When Cu2HgI3Br [Cm] is calculated with r2SCAN+rVV10, the mean Bader basin volume V_Bader of Cu is 16.4 Å3, the mean Bader basin volume V_Bader of Hg is 27.5 Å3, the mean Bader basin volume V_Bader of I is 40.9 Å3 and the mean Bader basin volume V_Bader of Br is 34.7 Å3.